compound & space group & theory & remark & result \\
\hline
ZrGeSiN4 & Cm & PBEsol & - & unit cell volume 304.5 Å³; number of formula units Z 4 \\
SrTeO4 & P2/c & MACE-MPA-0 (machine-learned potential) & - & unit cell volume 181.6 Å³; number of formula units Z 2 \\
rhombohedral Sc$_{2}$SeP & R-3m & LDA & - & unit cell volume (hexagonal axes) 220.8 Å³; number of atoms in the cell 12 \\
K2PdO3 & C2/m & optPBE-vdW & - & unit cell volume 351.4 Å³; number of formula units Z 4 \\
tetragonal Ru$_{2}$AlTi & P4/mmm & r²SCAN & - & unit cell volume (Z = 1) 55.40 Å³; volume per atom 13.85 Å³ \\
chalcopyrite InCuS$_{2}$ & I-42d & r2SCAN-L & - & unit cell volume (Z = 4) 342.4 Å³; volume per atom 21.40 Å³ \\
Ca3N2 & R-3c & r2SCANh & - & unit cell volume (hexagonal axes, 30 atoms) 541.5 Å³ \\
triclinic Sc$_{2}$Si$_{4}$O$_{11}$ & P-1 & MACE-MPA-0+D3(BJ) (machine-learned potential) & - & unit cell volume 246.3 Å³; number of formula units Z 1; volume per atom 14.49 Å³ \\
monoclinic AlScInYN$_{4}$ & P2/m & r²SCAN & - & unit cell volume 93.74 Å³; number of atoms in the cell 8; volume per atom 11.72 Å³ \\
hexagonal Au$_{2}$Ta & P6/mmm & optB86b-vdW & - & unit cell volume 51.49 Å³; number of atoms in the cell 3; volume per atom 17.16 Å³ \\
orthorhombic V$_{5}$Nb & Cmmm & HSE12s & doubtful: it relaxed to a cell whose proportions differ from the given one's by over 8% & unit cell volume 166.5 Å³; number of formula units Z 2 \\
orthorhombic ordered Na$_{2}$InP$_{0.5}$Sb$_{0.5}$ & Amm2 & PBEsol & - & unit cell volume (16 atoms) 411.1 Å³ \\
cubic ordered In$_{0.75}$Ga$_{0.25}$Bi & P-43m & r2SCAN+rVV10 & - & unit cell volume (8 atoms) 258.7 Å³ \\
Sc2Co12Ge7 & P-6 & r²SCAN & - & unit cell volume (21 atoms) 273.2 Å³ \\
trigonal Zr$_{2}$HfS$_{6}$ & P-3m1 & rev-vdW-DF2 & - & unit cell volume 200.1 Å³; number of formula units Z 1 \\
SrSbO3 & R-3 & HSE06 & - & unit cell volume (hexagonal axes) 428.8 Å³; number of atoms in the cell 30 \\
trigonal WPbBaO$_{6}$ & P312 & r²SCAN & - & unit cell volume 148.5 Å³; number of formula units Z 1 \\
cubic RhTiP & F-43m & PET-OMat-S (machine-learned potential) & - & unit cell volume (12 atoms) 190.6 Å³ \\
NiAs-type MoN & P63/mmc & PBE & - & unit cell volume 40.69 Å³; number of formula units Z 2 \\
orthorhombic Sc$_{2}$BaTe$_{4}$ & Pnma & r²SCAN & - & unit cell volume 907.5 Å³; number of atoms in the cell 28; volume per atom 32.41 Å³ \\
orthorhombic HfK$_{2}$P$_{2}$ & Ibam & PBE & - & unit cell volume (Z = 4) 641.0 Å³ \\
tetragonal AgPtSr$_{2}$N & P4/mmm & HSE06 & - & unit cell volume (5 atoms) 113.5 Å³ \\
tetragonal BiSnAg$_{4}$ & P4/mmm & r²SCAN & - & unit cell volume 125.6 Å³; number of atoms in the cell 6; volume per atom 20.94 Å³ \\
tetragonal CrTa$_{4}$ & I4/m & r2SCAN+rVV10 & - & unit cell volume 166.4 Å³; number of atoms in the cell 10; volume per atom 16.64 Å³ \\